{"formula": "BaMo2H8", "sg": "Cm", "xc": "r²SCAN", "Vzz at the Ba nucleus [×10²¹ V/m²]": 3.48, "η of the EFG at Ba": 0.80, "magnitude of CQ(Ba) [MHz]": 19.9, "highest Ba NQR frequency [MHz]": 10.9, "Vzz at the Mo nucleus [×10²¹ V/m²]": 11.2, "η of the EFG at Mo": 0.79}